Computed values

When Ga4AgRhY2 in Amm2, orthorhombic is calculated with r2SCAN meta-GGA, the elastic tensor component C44 is 42.9 GPa, the elastic tensor component C55 is 58.2 GPa and the elastic tensor component C66 is 81.4 GPa.